compound	method	remark	result
a-SiO₂-B₂O₃-Li₂O (molar ratio 66.7:29.3:4)	r2SCAN with HSE06's shift	a learned potential made the glass	calculated Tauc gap 8.01 eV; refractive index at 633 nm 1.457
a-Te₄₅Ga₂₉Ge₂₆	r2SCAN with HSE06's shift	a learned potential made the glass; this method failed a lab check: Tauc gap, between like materials	calculated Tauc gap 0.742 eV
amorphous TiO₂-doped Ta₂O₅ (14.8 mol% TiO₂)	r2SCAN with HSE06's shift	a learned potential made the glass	calculated Tauc gap 4.582 eV; refractive index at 633 nm 2.104
a-Al₂O₃-MgO (molar ratio 57.5:42.5)	r2SCAN with HSE06's shift	a learned potential made the glass	calculated Tauc gap 5.139 eV; refractive index at 633 nm 1.652
amorphous Hf43Y37La15Al5 oxide	r2SCAN with HSE06's shift	a learned potential made the glass	calculated Tauc gap 5.47 eV; refractive index at 633 nm 2.031
amorphous Ge61Si39 oxide	r2SCAN with HSE06's shift	a learned potential made the glass	calculated Tauc gap 5.202 eV; refractive index at 633 nm 1.563
amorphous B₂O₃-doped SiO₂ (7 mol% B₂O₃)	r2SCAN with HSE06's shift	a learned potential made the glass	calculated Tauc gap 8.22 eV; refractive index at 633 nm 1.461
a-Si₀.₈₈Al₀.₁₂O₀.₄₅N	r2SCAN with HSE06's shift	a learned potential made the glass	calculated Tauc gap 5.111 eV; refractive index at 633 nm 1.898